Sc3IrAl3Ge2 (P-62m); DFT-r2SCAN; absorptive part of the interband relative permittivity at 0.5 eV 9.0; absorptive part of the interband relative permittivity at 0.75 eV 5.5; absorptive part of the interband relative permittivity at 1 eV 7.8; absorptive part of the interband relative permittivity at 1.25 eV 24; absorptive part of the interband relative permittivity at 1.5 eV 19; absorptive part of the interband relative permittivity at 2 eV 20
La6CoIrPt2 (R3); DFT-r2SCAN; absorptive part of the interband relative permittivity at 0.5 eV 75; absorptive part of the interband relative permittivity at 0.75 eV 46; absorptive part of the interband relative permittivity at 1 eV 35; absorptive part of the interband relative permittivity at 1.25 eV 26; absorptive part of the interband relative permittivity at 1.5 eV 21; absorptive part of the interband relative permittivity at 2 eV 18
NiRh4 (Immm); DFT-r2SCAN; absorptive part of the interband relative permittivity at 3 eV 16; absorptive part of the interband relative permittivity at 5 eV 4.3
KSn2 (P63/mmc); DFT-r2SCAN; absorptive part of the interband relative permittivity at 0.5 eV 75; absorptive part of the interband relative permittivity at 0.75 eV 60; absorptive part of the interband relative permittivity at 1 eV 36; absorptive part of the interband relative permittivity at 1.25 eV 27; absorptive part of the interband relative permittivity at 1.5 eV 20; absorptive part of the interband relative permittivity at 2 eV 13
Pd2CuP (Pnma); DFT-r2SCAN; absorptive part of the interband relative permittivity at 3 eV 12; absorptive part of the interband relative permittivity at 5 eV 6.7
AgIr4S8 (C2/m); DFT-r2SCAN; absorptive part of the interband relative permittivity at 0.5 eV 5.6; absorptive part of the interband relative permittivity at 0.75 eV 5.0; absorptive part of the interband relative permittivity at 1 eV 5.3; absorptive part of the interband relative permittivity at 1.25 eV 4.7; absorptive part of the interband relative permittivity at 1.5 eV 4.2; absorptive part of the interband relative permittivity at 2 eV 6.8
Pt2CuGe (Fmmm); DFT-r2SCAN; absorptive part of the interband relative permittivity at 3 eV 15; absorptive part of the interband relative permittivity at 5 eV 8.6
YbCN3H3 (P63/m); DFT-r2SCAN; absorptive part of the interband relative permittivity at 0.5 eV 1.5; absorptive part of the interband relative permittivity at 0.75 eV 1.2; absorptive part of the interband relative permittivity at 1 eV 1.3; absorptive part of the interband relative permittivity at 1.25 eV 1.3; absorptive part of the interband relative permittivity at 1.5 eV 2.6; absorptive part of the interband relative permittivity at 2 eV 3.4
Sc6SnSe5 (C2/m); DFT-r2SCAN; absorptive part of the interband relative permittivity at 3 eV 7.0; absorptive part of the interband relative permittivity at 5 eV 7.7
LaY2Rh3 (P-3m1); DFT-r2SCAN; absorptive part of the interband relative permittivity at 0.5 eV 76; absorptive part of the interband relative permittivity at 0.75 eV 45; absorptive part of the interband relative permittivity at 1 eV 32; absorptive part of the interband relative permittivity at 1.25 eV 22; absorptive part of the interband relative permittivity at 1.5 eV 17; absorptive part of the interband relative permittivity at 2 eV 11
Y2Ni5Zn5 (Pmmm); DFT-r2SCAN; absorptive part of the interband relative permittivity at 3 eV 13; absorptive part of the interband relative permittivity at 5 eV 5.6
ScRhGe (Pnma); DFT-r2SCAN; absorptive part of the interband relative permittivity at 3 eV 14; absorptive part of the interband relative permittivity at 5 eV 9.2
Sc4Au2O (I4/mmm); DFT-r2SCAN; absorptive part of the interband relative permittivity at 3 eV 9.2; absorptive part of the interband relative permittivity at 5 eV 6.7
TiCu3 (Pmmn); DFT-r2SCAN; absorptive part of the interband relative permittivity at 0.5 eV 54; absorptive part of the interband relative permittivity at 0.75 eV 39; absorptive part of the interband relative permittivity at 1 eV 28; absorptive part of the interband relative permittivity at 1.25 eV 24; absorptive part of the interband relative permittivity at 1.5 eV 23; absorptive part of the interband relative permittivity at 2 eV 20
WRh2Zn (P4/mmm); DFT-r2SCAN; absorptive part of the interband relative permittivity at 0.5 eV 30; absorptive part of the interband relative permittivity at 0.75 eV 28; absorptive part of the interband relative permittivity at 1 eV 28; absorptive part of the interband relative permittivity at 1.25 eV 27; absorptive part of the interband relative permittivity at 1.5 eV 29; absorptive part of the interband relative permittivity at 2 eV 25
La3AuN (Ima2); r2SCAN+rVV10; absorptive part of the interband relative permittivity at 0.5 eV 42; absorptive part of the interband relative permittivity at 0.75 eV 33; absorptive part of the interband relative permittivity at 1 eV 28; absorptive part of the interband relative permittivity at 1.25 eV 21; absorptive part of the interband relative permittivity at 1.5 eV 17; absorptive part of the interband relative permittivity at 2 eV 15